Calculations on orthorhombic lithium chromate (Li2CrO4) (space group Cmcm) with MACE-MPA-0 (machine-learned potential) yield a conventional cell volume of 320.8 Å³ and a number of formula units Z of 4.

Calculations on rhombohedral KRhF6 (space group R-3) with PBEsol yield a conventional cell volume (hexagonal axes) of 355.8 Å³ and a number of formula units Z of 3.